{"formula": "Nb2TiVS8", "sg": "Cmmm", "xc": "r2SCAN", "cell volume V [Å³]": 468.0, "number of atoms in the cell": 24, "volume per atom [Å³]": 19.50}
{"formula": "ordered Al0.6Ga0.4N", "sg": "R-3m", "xc": "PBE", "cell volume V (hexagonal axes) [Å³]": 268.6, "number of atoms in the cell": 30, "volume per atom [Å³]": 8.953}